Computed values

tetragonal Ga2LiNaTe4 (No. 82) was studied in r2SCAN+rVV10, where its density equals 4.46 g/cm³, its energy above competing phases equals 31 meV/atom and its cohesive energy equals 3.04 eV/atom.